DFT results

r2SCAN meta-GGA predicts that NbV2Ir3 (P4/mmm) has a reflectance (450 nm) of 61 %, a reflectance (550 nm) of 60 %, a reflectance (633 nm) of 59 % and a reflectance (650 nm) of 58 %. r2SCAN meta-GGA gives Eu3SiO6 (Cmc2_1) a net magnetic moment of 1.90 μB per atom. r2SCAN meta-GGA predicts that BaBe2N2 (I4/mcm) has a theoretical band gap of 1.59 eV. PBEsol+D3 predicts that Rb2LiAuH6 (I4/mmm) has a theoretical smallest direct gap of 2.751 eV. r2SCAN+rVV10 with HSE06 band edges gives Pd(111) on Y2SiO5(001) (X2 oxyorthosilicate structure) an electron barrier of 3.97 eV. r2SCAN meta-GGA gives a (101) slab of orthorhombic WO3 (Pbcn) (outermost layer 0.5 W (out of WO), subsurface W0.5O (out of WO), 2 O, 2 O, WO, WO and 2 O) a filled surface states above valence top of 0.15 eV and a tensile surface stress averaged over directions of 2.3 N/m. PET-OMat-S (machine-learned potential) predicts that Ti2NbCo6Ni3 (R3m) ((11-20) in-plane biaxial strain of +0.5%) has a volume of 11.9 Å³ per atom. DFT (PBEsol) predicts that Sr9CaSi6 (C2/m) has a lattice constant a of 11.17 Å, a lattice constant b of 15.68 Å and a lattice constant c of 7.897 Å. derived from AMSET without the carriers' screening of phonons (r2SCAN's bands fitted to HSE06's, with spin-orbit coupling), and from the phonons' Boltzmann equation (r2SCAN+rVV10) predicts that La3Au3Sb4 (I-43d) has a peak figure of merit with holes at 900 K for the lattice scaled from 300 K of 2.96. HSE06 + SOC gives aluminum arsenide/In0.4375Al0.3125Ga0.25P, pseudomorphic on GaAs(001) an electron barrier from the first layer into the second of 0.0686 eV, a hole barrier from the first layer into the second of 0.107 eV, a theoretical first layer's gap of 1.97 eV and a theoretical second layer's gap of 2.15 eV. r2SCAN meta-GGA predicts that Lu2ZrO5 (Cmcm) has a net magnetic moment of 0.00 μB per atom. r2SCAN meta-GGA predicts that Sc2AuAs (Cmcm) has a unscreened plasma energy of free electrons of 3.13 eV, a least unscreened plasma energy over polarisations of 1.21 eV, a lowest plasmon of 14.46 eV, a sunlight absorbed by an opaque piece of 52 %, a daylight through a 10 nm film of 28 % and a width of hyperbolic range of 0.16 eV.